First-principles data

Ca5Sb2Te2 in Cmce (calculated at 600 K) was studied in r²SCAN+rVV10, where its median free path (heat carriers) equals 8.1 nm, its median speed (heat carriers) equals 2.2 km/s and its median lifetime (heat carriers) equals 3.3 ps. Hole carriers in NiPd3S4 in P42/m was studied in r²SCAN + spin-orbit coupling (remark: The undoped crystal's own electrons and holes change the coefficient by 10 μV/K or more up to 10¹⁸ per cm³ at 300 K, up to 10²⁰ at 600 K and up to 10²¹ at 900 K, and the second set's often at heavier doping and lower temperature too. Those values, of which some even have their sign reversed, hang on the gap, and on giving electrons and holes the same relaxation time. r2SCAN usually makes a gap too narrow. HSE06 gives these bands a gap of 1.06 eV), where its Seebeck coefficient at 300 K (doping 1e+18 per cm³) equals 477 μV/K, its Seebeck coefficient at 300 K (doping 1e+19 per cm³) equals 397 μV/K, its Seebeck coefficient at 300 K (doping 1e+20 per cm³) equals 224 μV/K and its Seebeck coefficient at 300 K (doping 1e+21 per cm³) equals 115 μV/K.